| Formula | Space group | Theory | Result |
|---|---|---|---|
| BaSrZr2O6 | R3m | DFT (PBEsol) | unit cell volume (hexagonal axes) 431.6 Å³; number of formula units Z 3 |
| Sn4CdS4Te | I4/m | SevenNet-l3i5 (machine-learned potential) | unit cell volume 514.5 Å³; number of formula units Z 2 |
| Na4RhO4 | I4/m | DFT (PBE) | unit-cell volume (Z = 2) 250.3 Å³ |
| ThCoSi | I4_1md | DFT (PBEsol) | unit cell volume 223.2 Å³; number of formula units Z 4 |
| Ag2NiO2 | C2/m | DFT (PBE) | unit-cell volume 124.7 Å³; number of atoms in the cell 10 |
| ZrTaVSi6 | P2 | DFT (r2SCAN) | unit cell volume (9 atoms) 130.7 Å³ |
| Pb3Zn2S2Te3 | Imm2 | PBEsol+SOC | cell volume (Z = 2) 654.7 Å³ |
| CdZn4SSe4 | R3m | PET-OMat-S (machine-learned potential) | conventional cell volume (hexagonal axes) 722.8 Å³; number of atoms in the cell 30; volume per atom 24.09 Å³ |